Calculated properties

Compound, Space group, Functional, Result
Sc2YLa, #38, r2SCAN meta-GGA, number of 5d electrons per lanthanum atom in filled states 2.7; La 5d-band center vs. EF (occupied states) -1.03 eV; number of 4f electrons per lanthanum atom in filled states 0.1; La 4f-band center vs. EF (occupied states) -0.49 eV; number of 4d electrons per yttrium atom in filled states 2.1; Y 4d-band center vs. EF (occupied states) -0.87 eV
In5NiSr, #123, r2SCAN meta-GGA, number of 3d electrons per nickel atom in filled states 8.9; Ni 3d-band center vs. EF (occupied states) -1.82 eV; number of 5s electrons per indium atom in filled states 1.2; In 5s-band center vs. EF (occupied states) -5.35 eV; number of 5p electrons per indium atom in filled states 2.1; In 5p-band center vs. EF (occupied states) -2.91 eV